Compound	Symmetry	Theory	Result
MgVN2 (magnesium vanadium nitride)	R-3m	r2SCAN+D3(BJ)-ATM	conventional cell volume (hexagonal axes) 108.3 Å³; number of atoms in the cell 12
HfTiSb	P4/nmm	PET-MAD-S 1.6 (machine-learned potential)	conventional cell volume (Z = 2) 120.6 Å³; volume per atom 20.10 Å³
GaP (gallium(III) phosphide)	-	GGA-PBEsol	conventional cell volume (8 atoms) 160.9 Å³; volume per atom 20.11 Å³
tetragonal CsPb2Br5	I4/mcm	revPBE+D3	conventional cell volume (32 atoms) 1098 Å³; volume per atom 34.31 Å³
rutile-type tungsten(IV) oxide	-	GGA-PBE	conventional cell volume 67.88 Å³; number of atoms in the cell 6
ordered In0.5Ga0.5As	P3m1	PBE+D3	conventional cell volume 106.3 Å³; number of atoms in the cell 4
MoRhCo2	P4/mmm	GGA-PBEsol	conventional cell volume 48.37 Å³; number of formula units Z 1
Sr2YCu3O6 (strontium yttrium copper oxide)	P4/mmm	r²SCAN	conventional cell volume 164.8 Å³; number of formula units Z 1; volume per atom 13.73 Å³
Ca3At2I4	P-1	LDA	conventional cell volume 346.8 Å³; number of atoms in the cell 9
Hg5ZnS4TeSe	Pm	PET-MAD-S 1.6 (machine-learned potential)	conventional cell volume (12 atoms) 323.0 Å³
Ga4AlN4Sb	Imm2	GGA-PBEsol	conventional cell volume (20 atoms) 269.5 Å³; volume per atom 13.48 Å³
L21 VFe2Al	-	PET-OMat-S (machine-learned potential)	conventional cell volume (Z = 4) 185.4 Å³; volume per atom 11.59 Å³
Ta2V2GeSi	P4mm	optPBE-vdW	conventional cell volume (6 atoms) 91.05 Å³; volume per atom 15.18 Å³
BaAu2O4	I41/a	HSE	conventional cell volume (28 atoms) 428.4 Å³
Zr2Ti2Pd3PtSi4	Fmm2	r2SCAN+D3(BJ)	conventional cell volume (Z = 4) 839.3 Å³
KYbSe2 (potassium ytterbium selenide)	P63/mmc	PET-OMat-S (machine-learned potential)	conventional cell volume (8 atoms) 229.2 Å³